Simulation summary

KAuF4 (I4/mcm) / r2SCAN / constant-volume specific heat (Cv, 298 K) 0.412 kJ/(kg K)
thallium bismuth fluoride (Tl5BiF8) (R-3m, #166) / HSE06 / theoretical min. direct gap 4.37 eV / theoretical SOC-corrected band gap 3.99 eV / theoretical lowest direct bandgap including spin-orbit interaction 3.99 eV
Sr-Mg-Ag-Sn compound Sr2Mg3AgSn4 (P-4m2, #115) / r2SCAN / Sr 4d partial density of states at the Fermi level per eV per Sr atom 0.28 / Ag 4d partial density of states at the Fermi level per eV per Ag atom 0.076 / Sn 5s partial density of states at the Fermi level per eV per Sn atom 0.032 / Sn 5p partial density of states at the Fermi level per eV per Sn atom 0.45
potassium palladium oxide (K2PdO2) (Immm, #71) / r2SCAN / frequency of the most intense IR-active phonon 462 cm⁻¹ / maximum IR mode intensity 1255 km/mol / combined IR intensity of all vibrational modes 1964 km/mol / highest polar longitudinal optical phonon frequency 604 cm⁻¹
Cd2HgSeTe2 (Cm, #8) / HSE12s / theoretical energy band gap 0.93 eV
Rh2IrTe6 (C2/m) / r2SCAN / Te 5p orbital occupancy per atom 4.0 / centroid of the occupied Te 5p PDOS (E_F = 0) -3.99 eV
FMnO (Imma, #74), at a temperature of 300 K / r2SCAN+U / frequency at which the normalised accumulated lattice thermal conductivity for 100 nm crystallites reaches 50% 111 cm⁻¹ / frequency at which the normalised accumulated lattice thermal conductivity for 100 nm crystallites reaches 90% 332 cm⁻¹
Y-Mg-Rh-Pt compound Y3Mg3Rh2Pt (P-62m, #189) / r2SCAN / shear modulus μ 30.4 GPa / Young modulus 81.6 GPa / Poisson coefficient 0.34 / calculated density 6.58 g/cm^3 / bulk modulus under hydrostatic loading 87.0 GPa / elastic anisotropy (universal index) 0.52
La2Zr2O7 (C2/m), Mg on La's site, in the growth that favours it most / r2SCAN with HSE06 band edges / formation energy for E_F in the middle of the band gap 1.34 eV
AlCu2InSSe3 (P1, #1) / r2SCAN (remark: signs depend on the cell's orientation) / second-order non-linear optical coefficient d33 -4.00 pm/V / second-order non-linear optical coefficient d23 -3.89 pm/V / second-order non-linear optical coefficient d22 -3.20 pm/V / second-order non-linear optical coefficient d16 2.11 pm/V
Ba3NaO6Sb (R-3c, #167) / r2SCAN / mean Bader basin volume V_Bader of Na 8.5 Å³ / mean Bader basin volume V_Bader of Ba 24.1 Å³ / mean Bader basin volume V_Bader of Sb 9.1 Å³ / mean Bader basin volume V_Bader of O 15.4 Å³
W-Co-Ni compound W2Co9Ni (P4/mmm, #123) / r2SCAN / W-projected spin moment magnitude from a calculation with spin-orbit coupling 0.20 Bohr magnetons / Ni-projected spin moment magnitude from a calculation with spin-orbit coupling 0.90 Bohr magnetons